Au6Zn3Ga (P2_1/m, monoclinic)
functional: r²SCAN
⟨V_Bader⟩(Au): 19.8 Å^3
⟨V_Bader⟩(Zn): 11.6 Å^3
⟨V_Bader⟩(Ga): 13.0 Å^3

amorphous Ge37Se13S50 (at.%)
functional: r2SCAN+rVV10
remark: a learned potential made the glass; this method failed its lab check; its conductivities tend to be low
diffuson thermal conductivity (Allen-Feldman) at room temperature: 0.214 W/m·K
thermal diffusivity (300 K): 0.154 mm²/s

CrNbF6 (I4/mmm, tetragonal), (110) slab, a half-occupied layer of F termination above CrNbF4, from the bulk band edges
functional: r2SCAN+U
E_vac − E_VBM: 4.62 eV

KYbP2O7·2H2O (P2_1/c, monoclinic)
functional: r²SCAN
H 1s orbital occupancy per atom: 0.4
hydrogen 1s band centre (filled states only, valence band top at zero): -6.87 eV
P 3p orbital occupancy per atom: 1.1
phosphorus 3p band centre (filled states only, valence band top at zero): -5.11 eV
O 2p orbital occupancy per atom: 5.0
oxygen 2p band centre (filled states only, valence band top at zero): -2.95 eV

BiAuSeS (R3m, rhombohedral)
functional: r²SCAN
no: 3.051
refractive index for polarisation parallel to the c-axis: 3.150

MoSiO5 (P21)
functional: r2SCAN+rVV10
volume per atom: 13.0 Å³/atom

Y6SeO12 (R-3, rhombohedral), substitutional Ca on the Y site
functional: r2SCAN with HSE06 band edges
number of unpaired electrons in the +1 charge state: 0.00
number of unpaired electrons in the 0 charge state: 1
number of unpaired electrons in the -1 charge state: 0.00

Al2Te2S (P21/c)
functional: r2SCAN+rVV10
calculated density: 3.68 g/cc
E_hull (compound itself excluded from the hull): 41 meV atom⁻¹
energy of cohesion: 3.85 eV atom⁻¹